We ran HSE06 on KFeUSe3 [Cmcm] and found that its calculated spin-resolved band gap (one channel) is 3.28 eV.
We ran HSE06 on MnGaSe3 [Pnma] and found that its calculated spin-resolved band gap (one channel) is 2.77 eV.
When monoclinic Li2CuNpSe4 [P2/m] is calculated with HSE06, the calculated spin-resolved band gap (one channel) is 2.54 eV.